Simulation summary

Compound & Symmetry & Case & Theory & Cutoff frequency for 50% of the phonon heat transport in 100 nm grains [cm^-1] & Cutoff frequency for 90% of the phonon heat transport in 100 nm grains [cm^-1] \\
\hline
tetragonal Zr3Pt4Sb4 & I-42m, No. 121 & 600 K & r2SCAN meta-GGA & 54 & 117 \\
tetragonal BaEu2PdO5 & P4/mbm, No. 127 & 300 K & r2SCAN meta-GGA & 73 & 269 \\